{"formula": "Ir2WTe6", "sg": "C2/c, #15", "xc": "r2SCAN+rVV10", "total magnetic moment per atom [μB/atom]": 0.00}
{"formula": "Ca4Sc3N5", "sg": "Immm, #71", "xc": "r2SCAN", "total magnetic moment per atom [μB/atom]": 0.00}